Simulation summary

hybrid DFT (HSE06) predicts that Al2Cd4Y3 (C2/m, monoclinic) has a conventional cell volume (Z = 2) of 423.7 Å³.

r²SCAN+D3(BJ) predicts that NICl6 (P-421m) has a conventional cell volume (16 atoms) of 454.3 Å³ and a volume per atom of 28.40 Å³.

r²SCAN+rVV10 gives HgBaSe2 (Pa-3, cubic) a conventional cell volume (Z = 4) of 521.8 Å³.

PET-OMat-S (machine-learned potential) predicts that zircon-type ScPO4 (I4_1/amd, tetragonal) has a conventional cell volume of 259.2 Å³, a number of atoms in the cell of 24 and a volume per atom of 10.80 Å³.

optB86b-vdW predicts that Ti2HfC (P63/mmc) has a conventional cell volume (8 atoms) of 120.8 Å³.

DFT (r2SCAN) gives Cd5SeS2Te2 (Cm, monoclinic) a conventional cell volume (20 atoms) of 594.4 Å³ and a volume per atom of 29.72 Å³.

DFT-PBE predicts that Ta2CN (P3m1) has a conventional cell volume of 54.55 Å³ and a number of formula units Z of 1.

PET-OMat-S (machine-learned potential) predicts that Pt2La3Si4 (C2/m, monoclinic) has a conventional cell volume (18 atoms) of 400.4 Å³ and a volume per atom of 22.25 Å³.

DFT (r2SCAN) predicts that Al3CuNi2Y3 (P-62m, hexagonal) has a conventional cell volume of 164.7 Å³ and a number of atoms in the cell of 9.

DFT (r2SCAN) predicts that Al4InN5 (P2_1, monoclinic) has a conventional cell volume of 225.6 Å³ and a number of formula units Z of 2.

r²SCAN+D3(BJ) gives MgGeN2 (R3m, rhombohedral) a conventional cell volume (hexagonal axes, Z = 3) of 141.5 Å³.

PET-MAD-S 1.6 (machine-learned potential) predicts that Cs4SnPb3I12 (Im-3m) has a conventional cell volume of 2018 Å³ and a number of atoms in the cell of 40.